First-principles data

Formula; Space group; Case; Functional; Result
CuTe2Br; P21/c; electrons; HSE06 with spin–orbit coupling; "maximum S²σ/τ at room temperature 9.6 ×10¹⁰ W/(m K² s); maximum S²σ/τ at 600 K 20 ×10¹⁰ W/(m K² s); maximum S²σ/τ at 900 K 28 ×10¹⁰ W/(m K² s)"
Cu2SiO3; Cmc21; -; r2SCAN shifted to the HSE06 gap; "direct absorption onset at α = 1 μm⁻¹ 3.76 eV; calculated blueshift of the absorption onset from the bandgap 0.79 eV; direct absorption onset at α = 10 μm⁻¹ 4.95 eV; optical absorption coefficient for vertical transitions at a wavelength of 589 nm 0.00 per μm; η_max of an ideal 0.5 μm thick solar cell (direct transitions only) 1.2 %"